* Al2PtCo [P2_1]: PET-OMat-S (machine-learned potential) cell volume V 108.5 Å³, number of atoms in the cell 8, volume per atom 13.56 Å³
* TaCeKRbO5 [P4/nmm]: r2SCAN meta-GGA conventional cell volume 310.0 Å³, number of atoms in the cell 18
* Na2GeBr2Cl2 [Cmmm]: r2SCAN meta-GGA unit cell volume (14 atoms) 374.9 Å³
* Cd4SeSTe2 [Pm]: DFT (PBEsol) conventional cell volume 241.7 Å³, number of atoms in the cell 8
* In2SnSiO6 [I4/m]: DFT-LDA volume of the conventional unit cell 215.6 Å³, number of atoms in the cell 20
* InPtZr [F-43m]: PET-OMat-S (machine-learned potential) unit-cell volume 268.0 Å³, number of atoms in the cell 12
* Nb3Rh3Pd2 [Pmmm]: r2SCAN meta-GGA volume of the unit cell 122.4 Å³, number of formula units Z 1, volume per atom 15.30 Å³
* In2GaNaCl6 [R-3]: DFT-LDA volume of the unit cell (hexagonal axes, Z = 3) 709.5 Å³
* antiperovskite Sr3PbO [Pm-3m]: HSE06 hybrid DFT unit cell volume (Z = 1) 138.0 Å³
* InRh2Cd [Fm-3m]: r2SCAN meta-GGA unit-cell volume (16 atoms) 260.5 Å³
* ZnMgO2 [P4/nmm]: SevenNet-0 (machine-learned potential) cell volume V (8 atoms) 79.37 Å³, volume per atom 9.921 Å³
* Pd6TaTi [P4/mmm]: r2SCAN meta-GGA unit cell volume 120.6 Å³, number of formula units Z 1, volume per atom 15.07 Å³
* PtCa2O4 [Cmmm]: r2SCAN meta-GGA unit cell volume 203.5 Å³, number of formula units Z 2, volume per atom 14.54 Å³
* Zr2B2S [P-6m2]: r2SCAN meta-GGA conventional cell volume (Z = 1) 65.75 Å³
* InGa2As2Bi [P3m1]: PBEsol+D3(BJ) conventional cell volume 159.3 Å³, number of formula units Z 1
* SiGeC3 [Cm]: HSE12 volume of the conventional unit cell 203.7 Å³, number of formula units Z 4, volume per atom 10.19 Å³